With DFT-r2SCAN, we obtain for TiS (space group I41md) an elastic constant (C11) of 302 GPa, an elastic constant (C12) of 88.3 GPa, an elastic constant (C13) of 80.1 GPa, an elastic constant (C33) of 257 GPa, an elastic constant (C44) of 102 GPa and an elastic constant (C66) of 146 GPa.